Crystal & Space group & Functional & Result \\
\hline
SiPN3 & Amm2 & PET-OMat-S (machine-learned potential) & cell volume V (Z = 2) 110.3 Å³ \\
Cu₃AlSiSe₅ & Cc, No. 9 & HSE06 & cell volume V (40 atoms) 857.2 Å³ \\
NbVO₄F₂ & P1̄, No. 2 & r2SCAN+rVV10 & cell volume V 382.4 Å³; number of formula units Z 4 \\
CoRhTe₂I₂ & Cm, No. 8 & r2SCAN+rVV10 & cell volume V (12 atoms) 325.3 Å³ \\